{"formula": "Y2ScGaN4", "sg": "Pmm2", "xc": "PET-OMat-S (machine-learned potential)", "cell volume [Å³]": 102.6, "number of atoms in the cell": 8}
{"formula": "orthorhombic K2AuBrCl3", "sg": "#38", "xc": "r²SCAN+SOC", "cell volume [Å³]": 429.1, "number of formula units Z": 2}
{"formula": "tetragonal barium chromate", "sg": "#88", "xc": "r2SCAN", "cell volume (24 atoms) [Å³]": 377.4, "volume per atom [Å³]": 15.72}
{"formula": "monoclinic Hg2Au7I11", "sg": "#5", "xc": "PBE", "cell volume [Å³]": 4403, "number of formula units Z": 2, "volume per atom [Å³]": 110.1}
{"formula": "orthorhombic TaRh", "sg": "#63", "xc": "r²SCAN+rVV10", "cell volume (8 atoms) [Å³]": 127.0, "volume per atom [Å³]": 15.88}
{"formula": "cubic calcium hexaboride", "sg": "#221", "xc": "vdW-DF2", "cell volume [Å³]": 71.89, "number of formula units Z": 1}
{"formula": "tetragonal Ba2SnBi", "sg": "#123", "xc": "PET-OMat-S (machine-learned potential)", "cell volume (Z = 1) [Å³]": 154.5}
{"formula": "orthorhombic Li4CaSc3", "sg": "#65", "xc": "PET-OMAD-S (machine-learned potential)", "cell volume (16 atoms) [Å³]": 357.3}
{"formula": "tetragonal HgMn(SeCN)4", "sg": "#82", "xc": "r2SCAN", "cell volume (28 atoms) [Å³]": 633.6}
{"formula": "YSc2S3", "sg": "P-3m1", "xc": "PBEsol", "cell volume (Z = 1) [Å³]": 108.8, "volume per atom [Å³]": 18.13}
{"formula": "monoclinic LaYSc2O6", "sg": "#6", "xc": "PBE", "cell volume [Å³]": 138.7, "number of atoms in the cell": 10}
{"formula": "trigonal Ge7Si", "sg": "#156", "xc": "r2SCAN", "cell volume [Å³]": 179.4, "number of formula units Z": 1, "volume per atom [Å³]": 22.43}
{"formula": "vacancy-ordered double perovskite rubidium hexabromotellurate", "xc": "PBEsol", "cell volume (36 atoms) [Å³]": 1233}
{"formula": "delta-AuSn", "sg": "P63/mmc", "xc": "HSE06", "cell volume [Å³]": 92.03, "number of formula units Z": 2}
{"formula": "cubic Yb2MoN4", "sg": "#227", "xc": "r2SCAN", "cell volume (56 atoms) [Å³]": 759.9, "volume per atom [Å³]": 13.57}
{"formula": "Ta2VMoC2", "sg": "P3m1", "xc": "PBEsol", "cell volume (6 atoms) [Å³]": 75.40}
{"formula": "Ta2WMoS8", "sg": "Cm", "xc": "PBE+D3(BJ)", "cell volume [Å³]": 434.2, "number of atoms in the cell": 24}
{"formula": "monoclinic KGe2Se4", "sg": "#8", "xc": "r²SCAN+rVV10", "cell volume [Å³]": 803.3, "number of formula units Z": 4, "volume per atom [Å³]": 28.69}
{"formula": "cubic TiMnCoGe", "sg": "#216", "xc": "PET-OMat-S (machine-learned potential)", "cell volume (16 atoms) [Å³]": 196.6, "volume per atom [Å³]": 12.29}
{"formula": "Au2In3Ag", "sg": "R3m", "xc": "PBEsol", "cell volume (hexagonal axes, 18 atoms) [Å³]": 401.8, "volume per atom [Å³]": 22.32}
{"formula": "tetragonal Y6Pd2LiHg3", "sg": "#107", "xc": "HSE06", "cell volume [Å³]": 577.8, "number of atoms in the cell": 24, "volume per atom [Å³]": 24.07}
{"formula": "orthorhombic Sr3TaN3", "sg": "#63", "xc": "vdW-DF2", "cell volume [Å³]": 595.4, "number of atoms in the cell": 28}
{"formula": "monoclinic ordered Hg0.25Zn0.75Te", "sg": "#8", "xc": "PBEsol", "cell volume (16 atoms) [Å³]": 469.2, "volume per atom [Å³]": 29.32}
{"formula": "rhombohedral HfZrMoSe6", "sg": "#146", "xc": "r²SCAN+D3(BJ)", "cell volume (hexagonal axes, Z = 3) [Å³]": 644.8}
{"formula": "cubic Hf4Ni7Ge6", "sg": "#229", "xc": "r2SCAN", "cell volume [Å³]": 483.8, "number of atoms in the cell": 34}
{"formula": "ScZrV2Si2", "sg": "P4mm", "xc": "r2SCAN", "cell volume [Å³]": 98.82, "number of atoms in the cell": 6}
{"formula": "tetragonal LiY2Cu2", "sg": "#127", "xc": "HISS", "cell volume [Å³]": 220.7, "number of atoms in the cell": 10}
{"formula": "trigonal Pb3Ga3Ge2SbO14", "sg": "#150", "xc": "PBEsol", "cell volume [Å³]": 316.5, "number of atoms in the cell": 23}
{"formula": "CuPt-ordered In0.5Al0.5P", "xc": "PBEsol", "cell volume (hexagonal axes, 12 atoms) [Å³]": 273.7}
{"formula": "tetragonal Ag2UO4", "sg": "#139", "xc": "HISS+SOC", "cell volume (Z = 2) [Å³]": 215.4}
{"formula": "beta-yttrium pyrosilicate", "xc": "r2SCAN", "cell volume (Z = 2) [Å³]": 286.7}
{"formula": "orthorhombic Na2CuAs", "sg": "#63", "xc": "LDA", "cell volume (16 atoms) [Å³]": 312.4, "volume per atom [Å³]": 19.52}